DFT results

With HISS, we obtain for Sn-site Pb in thoreaulite (Ta2SnO6) (substituted fraction x = 1/4) a calculated widest gap near the Fermi level of 3.561 eV and a calculated gap between filled and empty levels of 3.561 eV.